Simulation summary

| Crystal | Space group | Case | lab value | Method | Remark | Result |
|---|---|---|---|---|---|---|
| KO (dipotassium peroxide) | P6<sub>3</sub>/mmc, #194 | - | - | GW (G0W0 from PBE) | - | theoretical smallest valence-to-conduction band gap at the same k-point 5.102 eV |
| Si (elemental silicon) | - | under 4 GPa pressure | Si (diamond structure, Fd-3m) at ambient pressure: linear thermal expansion coefficient 2.6 10⁻⁶/K (298 K) | PBE | doubtful | mean coefficient of linear thermal expansion at T = 300 K 1.659 ×10⁻⁶ K⁻¹ |